We ran r²SCAN on La2Pt3AgAl4 in P-4m2, No. 115 and found that its resistivity–mean free path product along the worst axis is 28.8 ×10⁻¹⁶ Ω m².
When Ti2NbSb2 in Cmc21, No. 36 is calculated with r²SCAN, the resistivity–mean free path product along the worst axis is 49.4 ×10⁻¹⁶ Ω m².
We ran r²SCAN+rVV10 on Y3SbTe2 in Immm, No. 71 and found that its resistivity–mean free path product along the worst axis is 18.7 ×10⁻¹⁶ Ω m².
We ran r²SCAN on Ta3Al5 in Cmmm, No. 65 and found that its resistivity–mean free path product along the worst axis is 17.4 ×10⁻¹⁶ Ω m².
We ran r²SCAN on LaWFe11 in Imm2 and found that its resistivity–mean free path product along the worst axis is 27.1 ×10⁻¹⁶ Ω m² and its spin polarization of the current is 21 %.
When Y2In3Si in Pmm2, No. 25 is calculated with r²SCAN, the resistivity–mean free path product along the worst axis is 25.5 ×10⁻¹⁶ Ω m².
We ran r²SCAN+rVV10 on Ba2Ag2Br in R-3m, No. 166 and found that its resistivity–mean free path product along the worst axis is 40.4 ×10⁻¹⁶ Ω m².
We ran r²SCAN on KCoOsP2 in I-4m2, No. 119 and found that its resistivity–mean free path product along the worst axis is 106 ×10⁻¹⁶ Ω m².
When La5Sc4Si4 in I4/m, No. 87 is calculated with r²SCAN, the resistivity–mean free path product along the worst axis is 97.3 ×10⁻¹⁶ Ω m².
We ran r²SCAN on Ni4AlSi2 in P21/m, No. 11 and found that its resistivity–mean free path product along the worst axis is 21.5 ×10⁻¹⁶ Ω m².
We ran r²SCAN on VNi6Rh2 in C2/m, No. 12 and found that its resistivity–mean free path product along the worst axis is 12.7 ×10⁻¹⁶ Ω m² and its spin polarization of the current is 12 %.
When MgTiNb in P4/nmm is calculated with r²SCAN, the resistivity–mean free path product along the worst axis is 15.3 ×10⁻¹⁶ Ω m².